First-principles data

According to r2SCAN+U, rhombohedral Np3PtRb2O12 (R-3m) has an E_hull of 39 meV/atom and a density of 6.75 g cm⁻³.

According to GFN1-xTB (tight binding), GaAlP2 (R-3m) (+3% biaxial strain in the (0001) plane, other dimensions held) has a lowest ω_opt(Γ) (< 0 if imaginary) of 53.27 cm⁻¹.

According to r2SCAN, Mg substituting for Ge or Si at the Si0.5Ge0.5/Si(110) heterointerface (1.19×10¹⁴ per cm²) (remark: another sort of site lies lower; the alloy is an ordered stand-in) has a ΔE vs. main interface site (Si site, Si interior) of 0.46 eV, an energy of an interstitial in bulk Si relative to the main interface site of 0.24 eV, an energy on the substitutional site in the fifth atomic layer of Si relative to the main interface site of 0.46 eV, a site energy when replacing a host atom in the third silicon atomic layer, with the main interface site taken as zero of 0.43 eV, a relative energy when substituting for Si in the first Si atomic layer (main interface site = 0) of 0.24 eV and an energy difference ΔE for Ge-site substitution in the first Si0.5Ge0.5 atomic layer, measured from the main interface site of 0.06 eV.

At the r2SCAN level, cubic BiK2IO6 (Fm-3m) shows a band gap E_g neglecting spin-orbit coupling (r2SCAN) of 1.70 eV.

According to r2SCAN+rVV10, tetragonal Ba2Br3Cl (P-4m2) has a Bader partial charge averaged over Ba sites of 1.60 e, a Bader partial charge averaged over Br sites of -0.79 e and a Bader partial charge averaged over Cl sites of -0.83 e.

According to EV93, rhombohedral Hg2Cd2MgS5 (R3m) has an effective mass of electrons of 0.15 m₀.

According to r2SCAN, monoclinic Ta2Lu2O7Cl2 (C2/m) has a mean atomic volume of 13.8 A^3/atom.

According to r2SCAN, orthorhombic Sn3In3La2 (Pmmm) has a bulk modulus K of 57 GPa.